DFT results

## Ba-Ru-Ag compound Ba6RuAg [P-31c, No. 163]
DFT-r2SCAN results
E above hull: 84 meV/atom
cohesive energy Ec: 2.66 eV/atom
DOS(EF): 0.67 per eV per atom
bare electronic specific heat coefficient γ: 12.64 mJ/(mol K²)
ρ_calc: 4.23 g/cm³

## Sc-Zn-Al compound Sc2ZnAl3 [P63/mmc, No. 194]
DFT-r2SCAN results
E above hull: 17 meV/atom
cohesive energy Ec: 3.88 eV/atom
DOS(EF): 0.66 per eV per atom
bare electronic specific heat coefficient γ: 9.24 mJ/(mol K²)
ρ_calc: 3.72 g/cm³

## ZrAuGe2 (zirconium gold germanide) [I4/mmm, No. 139]
DFT-r2SCAN results
E above hull: 75 meV/atom
cohesive energy Ec: 4.64 eV/atom
DOS(EF): 0.47 per eV per atom
bare electronic specific heat coefficient γ: 4.40 mJ/(mol K²)
ρ_calc: 9.93 g/cm³
formation enthalpy with spin-orbit coupling: -0.430 eV/atom

## Nb8Zn [I4/mmm]
DFT-r2SCAN results
E above hull: 38 meV/atom
cohesive energy Ec: 5.88 eV/atom
DOS(EF): 0.95 per eV per atom
bare electronic specific heat coefficient γ: 20.16 mJ/(mol K²)
ρ_calc: 8.46 g/cm³

## Ni-Pd-Pt compound Ni2Pd3Pt2 [C2/m, No. 12]
DFT-r2SCAN results
E above hull: 35 meV/atom
cohesive energy Ec: 4.76 eV/atom
DOS(EF): 0.81 per eV per atom
bare electronic specific heat coefficient γ: 13.44 mJ/(mol K²)
ρ_calc: 13.95 g/cm³
formation enthalpy with spin-orbit coupling: -0.041 eV/atom

## EuCo2(AsO4)2 [R-3, No. 148]
r2SCAN+U results
E above hull: 62 meV/atom
DOS(EF): 0.12 per eV per atom
bare electronic specific heat coefficient γ: 3.6 mJ/(mol K²)
ρ_calc: 5.75 g/cm³

## Sc-Zr-In compound ScZr5In2 [Pbam, No. 55]
DFT-r2SCAN results
E above hull: 18 meV/atom
cohesive energy Ec: 4.95 eV/atom
DOS(EF): 0.95 per eV per atom
bare electronic specific heat coefficient γ: 17.92 mJ/(mol K²)
ρ_calc: 6.80 g/cm³

## Pd-Au-Bi compound Pd15AuBi4 [P4/mmm, No. 123]
DFT-r2SCAN results
E above hull: 5 meV/atom
cohesive energy Ec: 3.92 eV/atom
DOS(EF): 0.31 per eV per atom
bare electronic specific heat coefficient γ: 14.4 mJ/(mol K²)
ρ_calc: 12.92 g/cm³
formation enthalpy with spin-orbit coupling: -0.169 eV/atom

## Sc-Cu-Ag compound Sc4Cu3Ag [P4/mmm, No. 123]
DFT-r2SCAN results
E above hull: 2 meV/atom
cohesive energy Ec: 4.10 eV/atom
DOS(EF): 0.64 per eV per atom
bare electronic specific heat coefficient γ: 12.00 mJ/(mol K²)
ρ_calc: 5.61 g/cm³

## Sc-Fe-Al compound ScFeAl4 [Pmma, No. 51]
DFT-r2SCAN results
E above hull: 91 meV/atom
cohesive energy Ec: 4.18 eV/atom
DOS(EF): 0.37 per eV per atom
bare electronic specific heat coefficient γ: 5.22 mJ/(mol K²)
ρ_calc: 3.59 g/cm³

## HgAsP [C2, No. 5]
r2SCAN+rVV10 results
E above hull: 101 meV/atom
cohesive energy Ec: 2.35 eV/atom
DOS(EF): 0.21 per eV per atom
bare electronic specific heat coefficient γ: 1.53 mJ/(mol K²)
ρ_calc: 7.53 g/cm³
formation enthalpy with spin-orbit coupling: 0.102 eV/atom

## TiV2C2 (titanium vanadium carbide) [Immm, No. 71]
DFT-r2SCAN results
E above hull: 13 meV/atom
cohesive energy Ec: 6.58 eV/atom
DOS(EF): 0.36 per eV per atom
bare electronic specific heat coefficient γ: 4.25 mJ/(mol K²)
ρ_calc: 5.22 g/cm³